First-principles data

We ran DFT-HSE06 on the vacancy-Al pair (V_{O}–Al_{Ga}) in monoclinic Ga2O3 (remark: Al_Ga–v_O(+2) has rearranged away from the named sites) and found that its pair binding energy for Fermi level at the host's own trapped hole's level (positive = bound) is 0.04 eV and its pair binding energy for Fermi level in the middle of the gap (positive = bound) is 0.04 eV.
We ran DFT-r2SCAN on the H-Ga pair (H_{i}–Ga_{Al}) in Al1 N1 and found that its pair binding energy for (Ga_{Al}–H_{i})¹⁺ formed from Ga_{Al}⁰ + H_{i}¹⁺ (positive = bound) is 0.02 eV and its pair binding energy for (Ga_{Al}–H_{i})¹⁻ formed from Ga_{Al}⁰ + H_{i}¹⁻ (positive = bound) is 0.04 eV.